{"compound": "Mg1 O2 Zn1", "space_group": "P4/mmm", "system": "+2.4% biaxial strain in the (110) plane", "method": "GGA-PBEsol", "lowest zone-center optical phonon frequency (negative if imaginary) [1/cm]": 151.3, "mean κ_lat (T = 300 K) [W/(m·K)]": 11.58, "κ_L perpendicular to c at room temperature [W/(m·K)]": 12.15, "c-axis κ_lat at room temperature [W/(m·K)]": 10.44, "orientation-averaged phonon thermal conductivity at room temperature for isotopically pure material [W/(m·K)]": 11.79}
{"compound": "hcp Ag", "space_group": "P6_3/mmc", "system": "+1% uniaxial strain along [1-100]", "method": "SCC-DFTB (tight binding)", "lowest zone-center optical phonon frequency (negative if imaginary) [1/cm]": 39.01}
{"compound": "Cu3 Pt1", "space_group": "Pm-3m", "method": "GGA-PBE", "lowest zone-center optical phonon frequency (negative if imaginary) [1/cm]": 134.4}
{"compound": "α-Ti", "space_group": "P6_3/mmc", "system": "+0.5% uniaxial strain along [1-100]", "method": "GGA-PBE", "lowest zone-center optical phonon frequency (negative if imaginary) [1/cm]": 132.7}